Simulation summary

antifluorite Rb2S (space group Fm-3m) was studied in LDA, where its volume of the conventional unit cell equals 426.7 Å³, its number of formula units Z equals 4 and its volume per atom equals 35.56 Å³.
Within r²SCAN+rVV10, ordered CuGa0.5Al0.5Te2 (space group #31) is found to have a volume of the conventional unit cell (16 atoms) of 431.4 Å³.
Within PBE, PdPt2Ni9 (space group #65) is found to have a volume of the conventional unit cell (24 atoms) of 292.1 Å³.
Within PBEsol, ScCrF5 (space group #12) is found to have a volume of the conventional unit cell of 212.8 Å³, a number of atoms in the cell of 14 and a volume per atom of 15.20 Å³.
Within r2SCAN, Sm5Bi3 (space group #193) is found to have a volume of the conventional unit cell (Z = 2) of 493.0 Å³.
W2RuCuAl8 (space group P312) was studied in MACE-MPA-0 (machine-learned potential), where its volume of the conventional unit cell equals 178.0 Å³ and its number of atoms in the cell equals 12.
Within revPBE+D3(BJ), InBiSe2 (space group R-3m) is found to have a volume of the conventional unit cell (hexagonal axes) of 327.3 Å³, a number of atoms in the cell of 12 and a volume per atom of 27.28 Å³.
CaAlBO4 (space group #82) was studied in HSE06, where its volume of the conventional unit cell equals 155.1 Å³ and its number of formula units Z equals 2.
RbAg2PS4 (space group I-42m) was studied in r²SCAN+rVV10, where its volume of the conventional unit cell equals 364.2 Å³ and its number of formula units Z equals 2.
Within PBEsol, Rb2KAg3Sb2 (space group #166) is found to have a volume of the conventional unit cell (hexagonal axes) of 767.2 Å³ and a number of atoms in the cell of 24.
Within LDA, wurtzite-kesterite Ag2ZnSiS4 is found to have a volume of the conventional unit cell (Z = 2) of 317.6 Å³.
HfCu2Si2 (space group #139) was studied in PBEsol, where its volume of the conventional unit cell equals 138.6 Å³ and its number of formula units Z equals 2.
CaCd7O8 (space group #156) was studied in vdW-DF3-opt2, where its volume of the conventional unit cell equals 265.9 Å³, its number of atoms in the cell equals 16 and its volume per atom equals 16.62 Å³.
Within r²SCAN+rVV10, Bi2Pd3S6 (space group #12) is found to have a volume of the conventional unit cell of 459.4 Å³ and a number of formula units Z of 2.
Within r2SCAN, Sc2MgCu3 (space group #164) is found to have a volume of the conventional unit cell of 196.2 Å³, a number of formula units Z of 2 and a volume per atom of 16.35 Å³.
BaMgO4 (space group #5) was studied in r2SCAN, where its volume of the conventional unit cell equals 161.8 Å³, its number of atoms in the cell equals 12 and its volume per atom equals 13.48 Å³.